Computed values

r2SCAN+rVV10 predicts that CrHN2Th [P42/mnm, tetragonal] has a unit cell volume of 223.4 Å³ and a number of atoms in the cell of 20.